At the r2SCAN level, the (100) face of Sc₆Os₇Al₁₆ (Fm3̄m, cubic) (remark: on the second side of (100), C next to Os and Sc, H to Os) shows a barrier to splitting gaseous CH4 in r2SCAN of 0.544 eV, a barrier to splitting adsorbed CH4 in r2SCAN of 0.75 eV and a transition-state energy for splitting CH4 in r2SCAN of 0.54 eV.